Calculated properties

Crystal & Space group & Theory & Result \\
\hline
Ba-Ag-Au-In compound Ba2AgAu3In4 & P-4m2 & DFT-r2SCAN & unit-cell volume 264.1 Å³; number of formula units Z 1; volume per atom 26.41 Å³ \\
Sr2Sn4Sb3As & Cm & PET-OMAD-S (machine-learned potential) & unit cell volume 607.2 Å³; number of atoms in the cell 20 \\
SnGe3Si2N8 & Pm & DFT-PBE & volume of the conventional unit cell (14 atoms) 176.8 Å³; volume per atom 12.63 Å³ \\
TaRe & Pm-3m & r²SCAN+rVV10 & unit cell volume 32.12 Å³; number of atoms in the cell 2 \\
Ga3AsTe2Se & Cm & r²SCAN+rVV10 & unit cell volume (Z = 2) 379.4 Å³ \\
BaPtTeO6 & P312 & DFT-r2SCAN & unit-cell volume (Z = 1) 139.5 Å³ \\
BaYAlTiO6 & Cm & DFT-r2SCAN & cell volume 459.2 Å³; number of formula units Z 4 \\
Pt2Ge2TeS & P2_1 & PET-MAD-S 1.6 (machine-learned potential) & unit cell volume 229.5 Å³; number of formula units Z 2 \\